First-principles data

| Compound | Symmetry | Functional | Result |
|---|---|---|---|
| Ag₂ScTi₂S₆ | P3̄1m, No. 162 | r2SCAN | energy above hull 47 meV/atom; cohesive energy 4.65 eV/atom; states at Fermi level 0.45 per eV per atom; unenhanced Sommerfeld coefficient 11.8 mJ/(mol K²); density 4.26 g/cm³ |
| Mg₄NiZn | I4/mcm, No. 140 | r2SCAN | energy above hull 69 meV/atom; cohesive energy 2.22 eV/atom; states at Fermi level 0.36 per eV per atom; unenhanced Sommerfeld coefficient 5.04 mJ/(mol K²); density 3.33 g/cm³ |
| RbAgI₃ | Cmc2₁, No. 36 | r2SCAN+rVV10 | energy above hull 88 meV/atom; cohesive energy 2.40 eV/atom; states at Fermi level 0.11 per eV per atom; unenhanced Sommerfeld coefficient 1.25 mJ/(mol K²); density 4.27 g/cm³; formation energy with spin-orbit coupling -0.719 eV/atom |
| Y₈MgAg₂ | C2/m, No. 12 | r2SCAN | energy above hull 35 meV/atom; cohesive energy 3.78 eV/atom; states at Fermi level 0.70 per eV per atom; unenhanced Sommerfeld coefficient 18.1 mJ/(mol K²); density 4.95 g/cm³ |
| Sr2MnRh3Sn4 | P-4m2 | r2SCAN | energy above hull 107 meV/atom; cohesive energy 4.18 eV/atom; states at Fermi level 0.66 per eV per atom; unenhanced Sommerfeld coefficient 15.6 mJ/(mol K²); density 7.41 g/cm³; formation energy with spin-orbit coupling -0.563 eV/atom |
| ZrNi2 | Fd-3m | r2SCAN | energy above hull 56 meV/atom; cohesive energy 5.39 eV/atom; states at Fermi level 0.97 per eV per atom; unenhanced Sommerfeld coefficient 6.87 mJ/(mol K²); density 8.39 g/cm³ |
| RbRu₂O₈ | R3̄m, No. 166 | r2SCAN | energy above hull 42 meV/atom; cohesive energy 4.24 eV/atom; states at Fermi level 0.55 per eV per atom; unenhanced Sommerfeld coefficient 14.3 mJ/(mol K²); density 3.61 g/cm³ |
| TiV₅Mo₆ | Immm, No. 71 | r2SCAN | energy above hull 27 meV/atom; cohesive energy 5.26 eV/atom; states at Fermi level 0.88 per eV per atom; unenhanced Sommerfeld coefficient 24.8 mJ/(mol K²); density 8.39 g/cm³ |
| ordered Mg₁.₅Hg₁.₅Pd | P6̄2m, No. 189 | r2SCAN | energy above hull 0.0 meV/atom; cohesive energy 2.27 eV/atom; states at Fermi level 0.24 per eV per atom; unenhanced Sommerfeld coefficient 2.24 mJ/(mol K²); density 9.83 g/cm³; formation energy with spin-orbit coupling -0.452 eV/atom |
| Ca5Ag4Ga | P4/mmm | r2SCAN | energy above hull 34 meV/atom; cohesive energy 2.79 eV/atom; states at Fermi level 0.62 per eV per atom; unenhanced Sommerfeld coefficient 14.7 mJ/(mol K²); density 4.68 g/cm³ |
| CaLa3N | Pm-3m | r2SCAN+rVV10 | energy above hull 98 meV/atom; cohesive energy 4.49 eV/atom; states at Fermi level 1.13 per eV per atom; unenhanced Sommerfeld coefficient 13.30 mJ/(mol K²); density 5.34 g/cm³ |
| SrRh6Sn6 | Immm | r2SCAN | energy above hull 38 meV/atom; cohesive energy 4.68 eV/atom; states at Fermi level 0.30 per eV per atom; unenhanced Sommerfeld coefficient 9.2 mJ/(mol K²); density 9.70 g/cm³; formation energy with spin-orbit coupling -0.518 eV/atom |
| Pd7SnP2 | I4/mmm | r2SCAN | energy above hull 16 meV/atom; cohesive energy 4.40 eV/atom; states at Fermi level 0.47 per eV per atom; unenhanced Sommerfeld coefficient 11.2 mJ/(mol K²); density 9.90 g/cm³; formation energy with spin-orbit coupling -0.518 eV/atom |
| Ca₂ZrRh₃ | Cmmm, No. 65 | r2SCAN | energy above hull 32 meV/atom; cohesive energy 4.95 eV/atom; states at Fermi level 0.41 per eV per atom; unenhanced Sommerfeld coefficient 5.76 mJ/(mol K²); density 7.02 g/cm³ |
| La₂Zn₂N₃ | C2/m, No. 12 | r2SCAN | energy above hull 0.0 meV/atom; cohesive energy 4.55 eV/atom; states at Fermi level 0.15 per eV per atom; unenhanced Sommerfeld coefficient 2.45 mJ/(mol K²); density 7.01 g/cm³ |
| La₂Ni₄GaSn₃ | P4̄m2, No. 115 | r2SCAN | energy above hull 16 meV/atom; cohesive energy 4.48 eV/atom; states at Fermi level 0.70 per eV per atom; unenhanced Sommerfeld coefficient 16.5 mJ/(mol K²); density 7.93 g/cm³; formation energy with spin-orbit coupling -0.570 eV/atom |